When orthorhombic Ba2GaSbS5 (Cmc2_1, #36) is calculated with r2SCAN+rVV10, the electron effective mass for density of states calculations is 0.52 m₀, the NC (300 K) is 9.4e+18 per cm³, the energy of the next conduction band above the lowest one is 0.26 eV, the hole effective mass mh* is 1.1 m₀, the density of states effective mass of holes is 2.3 m₀ and the valence band effective density of states Nv at 300 K is 8.6e+19 per cm³.
When tetragonal Sn5S2Se3 (I4/mmm, #139) is calculated with PET-MAD-S 1.6 (machine-learned potential), the formation energy from the elements is -0.41 eV per atom.
When hexagonal Cu6ZnGe (P-6m2, #187) is calculated with r2SCAN meta-GGA, the hyperbolic bandwidth is 0.00 eV and the mean interband ε″ (800–2500 nm) is 47.
When Ni2Se3 (P21/m) is calculated with MACE-MPA-0 (machine-learned potential), the polycrystalline shear modulus in the Voigt-Reuss-Hill approximation is 22.77 GPa, the Hill Young's modulus EH is 60.75 GPa, the ν_VRH is 0.334, the vL (polycrystal) is 3.739 km s⁻¹, the polycrystalline shear wave velocity is 1.866 km s⁻¹ and the Debye temperature from elastic constants is 237.8 K.
We ran PET-OMAD-S (machine-learned potential) on rhombohedral PbB2ZrO6 (R-3, #148) (under 12 GPa pressure) and found that its atomic volume is 11.1 A^3/atom.
We ran r2SCAN meta-GGA on trigonal LaInTeO6 (P-31c, #163) (300 K) and found that its median mean free path of heat-carrying phonons is 30 nm, its thermal-conductivity-weighted median phonon group velocity is 2.7 km s⁻¹ and its median lifetime of the phonons responsible for heat conduction is 10 ps.
We ran r2SCAN meta-GGA on tetragonal Rh2PtZn (I-4m2, #119) and found that its hyperbolic bandwidth is 0.00 eV and its mean interband ε″ (800–2500 nm) is 67.
We ran PET-OMat-S (machine-learned potential) on orthorhombic CrNiIrPt (Pmmm, #47) and found that its formation energy from the elements is -0.14 eV per atom.